Hf3 P1 Te3 in I4₁32, No. 214
functional: DFT-r2SCAN
n(Te 5p) per atom summed over filled states: 4.4
centroid of the occupied Te 5p PDOS (EF = 0): -3.36 eV